Calculated properties

Calculations on Ge2H6O2S (Cmcm) (ε_[010] = -0.75%, uniaxial) with G0W0+BSE yield a binding energy of the lowest Q = 0 exciton of 1.173 eV, a lowest bright exciton energy of 4.603 eV and a RI at 589 nm (incl. excitons) of 1.773.

With HSE06, we obtain for Y2Rh2In (Immm) a lowest zone-center optical phonon frequency (negative if imaginary) of 79.88 cm-1.

Calculations on LiMnP (P4/nmm) with r2SCAN yield a formation energy relative to the convex hull of 8 meV/atom, a cohesive energy (E_coh) of 3.49 eV/atom and a D_calc of 3.26 g/cc. Experimentally, it has a density of 3.05 g/cm³ (LiMnP type, measured density).

Calculations on Mn2GaN (P63/mmc) with r2SCAN yield a V/N of 12.0 Å³/atom.

Calculations on BaTeF6 (P21/m) (gap: G0W0) with the Bethe-Salpeter equation (on r²SCAN's bands, from G0W0's gap) yield a computed E_opt (lowest bright exciton, QP gap from G0W0) of 6.61 eV.

With r2SCAN, we obtain for Y4Rh (I4/m) an E_f of -0.35 eV/atom.

With r²SCAN+rVV10, we obtain for Co(C2H8N2)(C2O4) (P-1) a Néel temperature TN of 11 K, a mean-field critical temperature of 46 K and a Curie–Weiss temperature of -47 K.

With r²SCAN with HSE06 band edges, we obtain for the Cl_S defect in zinc-blende cadmium(II) sulfide (F-43m) (at the allowed chemical potentials that minimize its formation energy) (remark: further charges may be stable) a formation energy with the Fermi level at midgap of -0.32 eV.